Computed values

Formula  Space group  Theory  Remark  Total spin moment [μB/formula unit]
trirutile nickel tantalate  -  mBJ  other calculations of this phase find no net moment  2.00
Cs2CrI4Br  I4mm  r²SCAN+U  the magnetic order is undecided  0.00